compound & space group & method & result \\
\hline
Nb$_4$SiSe$_8$ & R3m & r2SCAN & 4d orbital population per Nb atom (occupied states) 4.1; normalized first moment of the occupied Nb 4d projected density of states about the VBM -2.51 eV; 3p orbital population per Si atom (occupied states) 2.2; 4p orbital population per Se atom (occupied states) 4.4; normalized first moment of the occupied Se 4p projected density of states about the VBM -3.49 eV \\
Mg$_2$Ag$_7$In$_2$ & Imm2 & r2SCAN & 4d orbital population per Ag atom (occupied states) 9.8; occupied Ag 4d band center relative to the Fermi level -5.03 eV; 5s orbital population per In atom (occupied states) 1.5; occupied In 5s band center relative to the Fermi level -5.79 eV; 5p orbital population per In atom (occupied states) 2.9; occupied In 5p band center relative to the Fermi level -2.81 eV \\
Na$_2$Se·5H$_2$O & Cmcm & r2SCAN+rVV10 & 2p orbital population per O atom (occupied states) 5.0; normalized first moment of the occupied O 2p projected density of states about the VBM -4.76 eV; 1s orbital population per H atom (occupied states) 0.4; normalized first moment of the occupied H 1s projected density of states about the VBM -7.57 eV; 4p orbital population per Se atom (occupied states) 5.1; normalized first moment of the occupied Se 4p projected density of states about the VBM -0.26 eV \\
K$_2$NiRh$_2$O$_6$ & C2/m & r2SCAN+U & 3p orbital population per K atom (occupied states) 5.9; normalized first moment of the occupied K 3p projected density of states about the VBM -13.37 eV; 3d orbital population per Ni atom (occupied states) 8.2; normalized first moment of the occupied Ni 3d projected density of states about the VBM -3.28 eV; 4d orbital population per Rh atom (occupied states) 7.0; normalized first moment of the occupied Rh 4d projected density of states about the VBM -3.11 eV \\
La$_2$Au & C2/m & r2SCAN & 5d orbital population per La atom (occupied states) 2.3; occupied La 5d band center relative to the Fermi level -1.31 eV; 4f orbital population per La atom (occupied states) 0.1; occupied La 4f band center relative to the Fermi level -1.41 eV; 5d orbital population per Au atom (occupied states) 9.5; occupied Au 5d band center relative to the Fermi level -4.97 eV \\
Sc6GeSe3S2 & C2/m & r2SCAN & 4p orbital population per Se atom (occupied states) 4.8; occupied Se 4p band center relative to the Fermi level -4.86 eV; 3p orbital population per S atom (occupied states) 4.8; occupied S 3p band center relative to the Fermi level -5.62 eV \\
Mg3AuAl3Ge2 & P-62m & r2SCAN & 5d orbital population per Au atom (occupied states) 9.5; occupied Au 5d band center relative to the Fermi level -6.57 eV; 3p orbital population per Al atom (occupied states) 2.5; occupied Al 3p band center relative to the Fermi level -4.56 eV; 4s orbital population per Ge atom (occupied states) 1.4; occupied Ge 4s band center relative to the Fermi level -9.24 eV \\
Tc(CO)$_3$(OH)·H$_2$O & I$\bar{4}$ & r2SCAN+rVV10 & 2p orbital population per O atom (occupied states) 4.7; normalized first moment of the occupied O 2p projected density of states about the VBM -5.08 eV \\
Cs$_2$PaF$_7$ & C2/c & r2SCAN & 5p orbital population per Cs atom (occupied states) 5.9; normalized first moment of the occupied Cs 5p projected density of states about the VBM -4.28 eV; 6d orbital population per Pa atom (occupied states) 1.3; normalized first moment of the occupied Pa 6d projected density of states about the VBM -2.63 eV; 5f orbital population per Pa atom (occupied states) 1.3; normalized first moment of the occupied Pa 5f projected density of states about the VBM -1.57 eV \\
BaPdIn$_3$ & Cmcm & r2SCAN & 5p orbital population per In atom (occupied states) 2.2; occupied In 5p band center relative to the Fermi level -2.42 eV \\
Ac$_2$AsH$_2$I & P$\bar{3}$m1 & r2SCAN & 6d orbital population per Ac atom (occupied states) 1.9; 5f orbital population per Ac atom (occupied states) 0.4; normalized first moment of the occupied Ac 5f projected density of states about the VBM -1.72 eV; 4s orbital population per As atom (occupied states) 1.4; normalized first moment of the occupied As 4s projected density of states about the VBM -8.80 eV; 4p orbital population per As atom (occupied states) 3.8 \\
KWCl6 & C2/c & r2SCAN+U+rVV10 & 3p orbital population per K atom (occupied states) 6.0; normalized first moment of the occupied K 3p projected density of states about the VBM -12.38 eV; 5d orbital population per W atom (occupied states) 4.1; 3p orbital population per Cl atom (occupied states) 5.4; normalized first moment of the occupied Cl 3p projected density of states about the VBM -2.50 eV \\
SrGa$_4$Sn$_2$ & C2/c & r2SCAN & 4s orbital population per Ga atom (occupied states) 1.2; occupied Ga 4s band center relative to the Fermi level -6.34 eV; 4p orbital population per Ga atom (occupied states) 2.2; occupied Ga 4p band center relative to the Fermi level -3.39 eV; 5s orbital population per Sn atom (occupied states) 1.4; occupied Sn 5s band center relative to the Fermi level -7.10 eV \\
BiPoI & P3m1 & r2SCAN+rVV10 & 6s orbital population per Bi atom (occupied states) 2.0; normalized first moment of the occupied Bi 6s projected density of states about the VBM -10.56 eV; 6p orbital population per Bi atom (occupied states) 2.6; 6p orbital population per Po atom (occupied states) 4.1; normalized first moment of the occupied Po 6p projected density of states about the VBM -2.02 eV; 5p orbital population per I atom (occupied states) 5.3 \\
Mg$_{14}$ZnSb & P$\bar{6}$m2 & r2SCAN & 3d orbital population per Zn atom (occupied states) 10; occupied Zn 3d band center relative to the Fermi level -7.36 eV; 5s orbital population per Sb atom (occupied states) 1.9; occupied Sb 5s band center relative to the Fermi level -9.78 eV; 5p orbital population per Sb atom (occupied states) 4.7; occupied Sb 5p band center relative to the Fermi level -3.46 eV \\
TiFe$_3$C & Pm$\bar{3}$m & r2SCAN & 3d orbital population per Ti atom (occupied states) 2.8; occupied Ti 3d band center relative to the Fermi level -1.85 eV; 3d orbital population per Fe atom (occupied states) 6.7; occupied Fe 3d band center relative to the Fermi level -2.43 eV; 2p orbital population per C atom (occupied states) 3.6; occupied C 2p band center relative to the Fermi level -5.30 eV \\
Ti$_4$MnBi$_2$ & I4/mcm & r2SCAN & 3d orbital population per Ti atom (occupied states) 2.9; occupied Ti 3d band center relative to the Fermi level -1.79 eV; 3d orbital population per Mn atom (occupied states) 5.8; occupied Mn 3d band center relative to the Fermi level -2.56 eV; 6s orbital population per Bi atom (occupied states) 1.7; occupied Bi 6s band center relative to the Fermi level -11.45 eV \\
NaBaSc(BO$_3$)$_2$ & R$\bar{3}$ & r2SCAN & 2p orbital population per O atom (occupied states) 5.1; normalized first moment of the occupied O 2p projected density of states about the VBM -2.66 eV \\
Bi(HSeO$_3$)(SeO$_3$) & Cc & r2SCAN+rVV10 & 6s orbital population per Bi atom (occupied states) 1.8; normalized first moment of the occupied Bi 6s projected density of states about the VBM -7.77 eV; 6p orbital population per Bi atom (occupied states) 1.3; normalized first moment of the occupied Bi 6p projected density of states about the VBM -3.63 eV; 1s orbital population per H atom (occupied states) 0.4; normalized first moment of the occupied H 1s projected density of states about the VBM -6.67 eV \\
RbAc$_5$Te$_8$ & I$\bar{4}$ & r2SCAN+rVV10 & 4p orbital population per Rb atom (occupied states) 6.0; normalized first moment of the occupied Rb 4p projected density of states about the VBM -10.53 eV; 6d orbital population per Ac atom (occupied states) 1.9; 5f orbital population per Ac atom (occupied states) 0.4; normalized first moment of the occupied Ac 5f projected density of states about the VBM -2.51 eV; 5s orbital population per Te atom (occupied states) 1.6 \\
Na$_3$BaSr$_2$BiSb$_2$ & Amm2 & r2SCAN+rVV10 & 5s orbital population per Sb atom (occupied states) 1.8; normalized first moment of the occupied Sb 5s projected density of states about the VBM -8.02 eV; 5p orbital population per Sb atom (occupied states) 4.9; normalized first moment of the occupied Sb 5p projected density of states about the VBM -1.15 eV \\
C$_{13}$H$_{15}$BrF$_4$N$_2$ & Cc & r2SCAN+rVV10 & 2p orbital population per C atom (occupied states) 2.7; normalized first moment of the occupied C 2p projected density of states about the VBM -5.81 eV; 1s orbital population per H atom (occupied states) 0.7; normalized first moment of the occupied H 1s projected density of states about the VBM -5.75 eV; 2p orbital population per N atom (occupied states) 3.2; normalized first moment of the occupied N 2p projected density of states about the VBM -5.64 eV \\
Mg$_4$PdSb & C2/c & r2SCAN & 4d orbital population per Pd atom (occupied states) 9.7; occupied Pd 4d band center relative to the Fermi level -3.57 eV; 5s orbital population per Sb atom (occupied states) 1.9; occupied Sb 5s band center relative to the Fermi level -9.85 eV; 5p orbital population per Sb atom (occupied states) 4.8; occupied Sb 5p band center relative to the Fermi level -3.22 eV \\
F7 K2 Rb1 Zr1 & Cm, No. 8 & r2SCAN & 4p orbital population per Rb atom (occupied states) 6.0; normalized first moment of the occupied Rb 4p projected density of states about the VBM -6.91 eV; 3p orbital population per K atom (occupied states) 6.0; normalized first moment of the occupied K 3p projected density of states about the VBM -9.35 eV; 4d orbital population per Zr atom (occupied states) 1.5; normalized first moment of the occupied Zr 4d projected density of states about the VBM -2.31 eV \\
La2NbO5 & I4/m & r2SCAN & 5d orbital population per La atom (occupied states) 1.1; normalized first moment of the occupied La 5d projected density of states about the VBM -2.80 eV; 4f orbital population per La atom (occupied states) 0.2; normalized first moment of the occupied La 4f projected density of states about the VBM -1.75 eV; 4d orbital population per Nb atom (occupied states) 2.9; normalized first moment of the occupied Nb 4d projected density of states about the VBM -3.21 eV \\
BiSnO$_2$F & P2$_1$/m & r2SCAN & 5p orbital population per Sn atom (occupied states) 1.3; normalized first moment of the occupied Sn 5p projected density of states about the VBM -2.84 eV; 2p orbital population per O atom (occupied states) 5.0; normalized first moment of the occupied O 2p projected density of states about the VBM -3.86 eV; 2p orbital population per F atom (occupied states) 5.6; normalized first moment of the occupied F 2p projected density of states about the VBM -4.56 eV \\
PdAu$_2$Bi$_4$ & R$\bar{3}$m & r2SCAN+rVV10 & 6p orbital population per Bi atom (occupied states) 3.2; occupied Bi 6p band center relative to the Fermi level -3.25 eV \\
Ce$_2$Ir$_4$GeSi$_3$ & P$\bar{4}$m2 & r2SCAN & 4s orbital population per Ge atom (occupied states) 1.3; occupied Ge 4s band center relative to the Fermi level -9.53 eV; 4p orbital population per Ge atom (occupied states) 2.7; occupied Ge 4p band center relative to the Fermi level -4.02 eV; 3p orbital population per Si atom (occupied states) 2.7; occupied Si 3p band center relative to the Fermi level -4.11 eV \\
LaAu2Ga2 & I4/mmm & r2SCAN & 5d orbital population per La atom (occupied states) 2.1; occupied La 5d band center relative to the Fermi level -2.33 eV; 4f orbital population per La atom (occupied states) 0.1; occupied La 4f band center relative to the Fermi level -1.99 eV; 5d orbital population per Au atom (occupied states) 9.6; occupied Au 5d band center relative to the Fermi level -4.89 eV \\
ScAgGe & Pnma & r2SCAN & 3d orbital population per Sc atom (occupied states) 1.8; occupied Sc 3d band center relative to the Fermi level -2.26 eV; 4d orbital population per Ag atom (occupied states) 9.7; occupied Ag 4d band center relative to the Fermi level -5.73 eV; 4s orbital population per Ge atom (occupied states) 1.5; occupied Ge 4s band center relative to the Fermi level -9.21 eV \\
Ho3InS6 & Pnnm & r2SCAN & 5d orbital population per Ho atom (occupied states) 1.8; 5s orbital population per In atom (occupied states) 0.9; normalized first moment of the occupied In 5s projected density of states about the VBM -6.34 eV; 5p orbital population per In atom (occupied states) 1.6; 3p orbital population per S atom (occupied states) 4.7; normalized first moment of the occupied S 3p projected density of states about the VBM -2.37 eV \\
La12Pd5Sn & Immm & r2SCAN & 5s orbital population per Sn atom (occupied states) 1.4; occupied Sn 5s band center relative to the Fermi level -7.23 eV; 5p orbital population per Sn atom (occupied states) 3.0; occupied Sn 5p band center relative to the Fermi level -1.88 eV \\